DFT results

[r2SCAN] orthorhombic Mn4V3Nb (space group Pmmm, no. 47): EFG tensor eigenvalue V_zz for Nb = 1.12 ×10²¹ V/m², asymmetry parameter of the electric field gradient at Nb = 0.22, unsigned quadrupole coupling constant (QCC) of Nb = 8.70 MHz, frequency of the uppermost Nb NQR line = 1.44 MHz
[r2SCAN] orthorhombic In3Ir2TiHf2 (space group Amm2, no. 38): EFG tensor eigenvalue V_zz for Ti = 4.87 ×10²¹ V/m², asymmetry parameter of the electric field gradient at Ti = 0.38